Simulation summary

| formula | space group | case | theory | remark | calculated energy gap [eV] | measured |
|---|---|---|---|---|---|---|
| Mg₂HfO₄ | Fd-3m | P = 4 GPa | DD-PBE0 | - | 7.2 | - |
| KLiSO4 | P31c | - | r2SCAN+rVV10 | - | 6.0 | - |
| GaS | Fm-3m | cell parameters taken from GaSe | DFT-LDA | - | 0.0 | unstrained GaS (β): band gap 2.5 eV (indirect) |
| ordered Si₀.₅Sn₀.₂₅Ge₀.₂₅ | P-4m2 | superlattice period 1 + 1 | HSE06 hybrid DFT | - | 0.8 | - |
| LuSAt | Pmmn | - | HSE06 hybrid DFT | - | 3.0 | - |
| Mg2SnSiP4 | I-4 | - | HSEsol | - | 2.3 | - |
| Ba₂BN₂Br | R-3m | - | HSE06 hybrid DFT | - | 3.2 | - |
| Sc₄Ag₂CuAl (11-20) surface | R-3m | t_film = 7.1 Å | HISS | - | 0.0 | - |
| Cu2OCl2 | Fddd | - | HSE06 hybrid DFT | - | 3.1 | - |
| La3BiSe3 | C2/m | - | GAM | - | 0.6 | - |
| Pb₄CdS₃Se₂ | I4/mmm | -1.2% strain applied along the [001] axis | GW (G0W0@r2SCAN) | - | 1.0 | - |
| Ti₂MoGeSi₅ | C2 | - | HSE06 hybrid DFT | - | 0.0 | - |
| cubic Laves phase EuIr₂ | - | - | HSE06 hybrid DFT | - | 0.0 | band gap 0 eV (a metal, no gap) |
| BaAgBiTe₃ | P2₁/m | cell parameters taken from BaAgBiSe₃ | r2SCANh | - | 1.7 | - |
| SrMgAuSi₂ | I-4m2 | - | AM05 | - | 0.0 | - |
| SrAl₂TiO₆ | R-3 | - | DD-r2SCANH | - | 6.7 | - |
| ordered Sb₃Te₀.₅Se₁.₅ | Pm | +3.6% (100) biaxial strain | HSE06 hybrid DFT | - | 0.0 | - |
| Li₄Cu₃Mn₃Sn₂O₁₆ | Cm | - | r2SCAN meta-GGA | - | 0.0 | - |
| InRhPdZn | F-43m | - | optB88-vdW | - | 0.0 | - |
| K₄CuV₅O₁₅Cl | P4 | - | HSE06 hybrid DFT | - | 2.3 | - |
| AgSbS₂ | Pnma | - | r2SCAN meta-GGA | - | 1.5 | AgSbS2 (phase not stated): band gap 1.72 eV |
| ordered Rb₄.₅Na₀.₅CuO₃ | C2/m | - | r2SCAN meta-GGA | - | 1.4 | - |
| zircon-type YAsO₄ | I4₁/amd | - | B3LYP | - | 6.2 | - |
| C6Cl4O2 | P21/c | +4.5% biaxial strain in the (001) plane | SCAN0 | - | 3.5 | - |
| CaAg₃Pd₄O₁₂ | Im-3 | - | r2SCAN meta-GGA | - | 0.0 | - |
| ordered Sn₀.₂₅Si₀.₇₅ | Cm | -1.5% (001) biaxial strain | r2SCANh | - | 0.8 | - |
| Y₂Pd₂O₇ | Fd-3m | - | HSE06 hybrid DFT | - | 2.7 | - |
| RbLuTe₂ | P6₃/mmc | - | LDA (VWN) | - | 1.3 | - |
| LiCrMo₂O₈ | P-1 | - | HSE06 hybrid DFT | - | 4.0 | - |
| Ga₂SbB₂P₅ | Cm | - | r2SCANh+SOC | doubtful | 1.0 | - |
| Na₄SiS₄ | P-42₁c | - | HSE06 hybrid DFT | - | 3.9 | - |
| Ba₂OsOF₆ | Cc | - | HSE06 hybrid DFT | - | 2.4 | - |